{"formula": "GaAuS2", "sg": "I-42d, tetragonal", "xc": "optB88-vdW", "unit cell volume [Å³]": 351.4, "number of formula units Z": 4}
{"formula": "ZnIr2Mg2", "sg": "Immm, orthorhombic", "xc": "r²SCAN", "cell volume V [Å³]": 168.9, "number of atoms in the cell": 10}
{"formula": "Ga3Hg3TeSe2I3", "sg": "P31m, trigonal", "xc": "PET-MAD-S 1.6+D3(BJ) (machine-learned potential)", "cell volume V (12 atoms) [Å³]": 365.6}
{"formula": "ZrSiC2", "sg": "R3m, rhombohedral", "xc": "PET-MAD-S 1.6 (machine-learned potential)", "conventional cell volume (hexagonal axes, Z = 3) [Å³]": 160.9, "volume per atom [Å³]": 13.41}